Formula & Space group & Method & μe from full e–ph matrix elements [cm² V⁻¹ s⁻¹] \\
\hline
CuAu-ordered Ga0.5Al0.5N & P-4m2 & full matrix elements in PBEsol, on HSE06's bands & 1000 \\